First-principles data

1. MnHg3Se4 [P-43m], spins alternating (110) planes: PBEsol largest atomic spin magnetic moment 4.067 μB, energy relative to the FM-initialized state -43.35 meV per Mn atom
2. Cs2MnF6 [P-3m1]: HSE06 largest atomic spin magnetic moment 2.885 μB
3. tetragonal Tl2MnSnTe4 [I-42m]: PBEsol largest atomic spin magnetic moment 3.973 μB
4. tetragonal strontium iron rhenium oxide (Sr2FeReO6) [I4/m], (100) slab, 8.3-Å-thick slab: r2SCAN+rVV10 (remark: doubtful) largest atomic spin magnetic moment 3.646 μB
5. trigonal BaCoSiO6 [P312], same cell size and shape as BaIrSiO6: LAK largest atomic spin magnetic moment 1.941 μB
6. trigonal KWOsO6 [P312]: TM largest atomic spin magnetic moment 2.058 μB, optical transition energy (median) 5.218 eV
7. monoclinic HfV3O8 [C2/m]: HSE03 largest atomic spin magnetic moment 1.044 μB
8. Sr3Cr2O8 [R-3m], -0.75% uniaxial strain along [0001]: PBEsol (remark: doubtful: differences from other cells or methods may come from unequal k-meshes, smearings or other settings) largest atomic spin magnetic moment 0.718 μB
9. tetragonal Rb2CoF4 [I4/mmm], ferromagnetic (101) sheets with alternating magnetization: HSE06 largest atomic spin magnetic moment 2.765 μB
10. monoclinic Mg2Co3O8 [C2/m]: r2SCAN largest atomic spin magnetic moment 0.798 μB
11. orthorhombic CoFeBi2O8 [Cmmm], (100) plane strained biaxially by +1.5%: optPBE-vdW (remark: doubtful: the result may owe much to the strain of another method's geometry) largest atomic spin magnetic moment 1.797 μB
12. tetragonal CoSi4O10 [P4/ncc]: r2SCAN+rVV10 largest atomic spin magnetic moment 2.090 μB
13. double perovskite Ca2NiWO6, (010) slab, 8.3-Å-thick slab: vdW-DF-cx largest atomic spin magnetic moment 1.542 μB
14. NiPtBi2O8 [P2/m]: HSE06 largest atomic spin magnetic moment 1.594 μB
15. triclinic CuMn2As2O8 [P-1]: rev-vdW-DF2+U largest atomic spin magnetic moment 4.613 μB
16. monoclinic CaFeOTe [P21/m], +2% biaxial strain parallel to (001), zero out-of-plane strain: HSE06 largest atomic spin magnetic moment 3.542 μB